Simulation summary

When monoclinic Y2Si2O7(110) with a tetragonal Ir3Si(101) overlayer is calculated with r²SCAN+rVV10 (remark: this method failed a lab check: work of separation), the work of separation W_sep is 1.18 J/m^2.

When P-4m2 Ga2AsP(100) [zincblende (110)] on F-43m GaAs(110) is calculated with r²SCAN+rVV10, the work of separation W_sep is 1.87 J/m^2, the shortest interatomic distance across the interface is 2.37 Å and the interface dipole Δ is 0.0512 eV.

When orthorhombic RuSb2(101) with an α-MoB(001) overlayer is calculated with r²SCAN+rVV10 (remark: this method failed a lab check: work of separation), the work of separation W_sep is 2.65 J/m^2.

We ran r²SCAN+rVV10 on Fm-3m Rb2S(110) on I4/mmm Na2HgO2(110) and found that its work of separation W_sep is 0.388 J/m^2, its shortest interatomic distance across the interface is 2.84 Å and its interface dipole Δ is -0.673 eV.

When cubic BaSnO3(110) with an orthorhombic FeAl6(001) overlayer is calculated with r²SCAN+rVV10 (remark: this method failed a lab check: work of separation), the work of separation W_sep is 2.79 J/m^2.

When monoclinic Pd5B2(201) with a MAX-phase Ti2AlN(0001) overlayer is calculated with r²SCAN+rVV10, the work of separation W_sep is 4.92 J/m^2, the shortest interatomic distance across the interface is 2.30 Å and the contact potential difference V_CPD is 0.00560 eV.

We ran r²SCAN+rVV10 on Fm-3m Pt(111) on Fm-3m Ni(111) and found that its work of separation W_sep is 4.41 J/m^2, its shortest interatomic distance across the interface is 2.39 Å and its contact potential difference V_CPD is 0.81 eV.

When pyrite-type PtAs2(110) with a rhombohedral NiS(02-21) overlayer is calculated with r²SCAN+rVV10 (remark: this method failed a lab check: work of separation), the work of separation W_sep is 1.51 J/m^2.